Simulation summary

With PET-OMat-S (machine-learned potential), we obtain for ZrWSiN (R3m) a conventional cell volume (hexagonal axes) of 173.6 Å³ and a number of formula units Z of 3.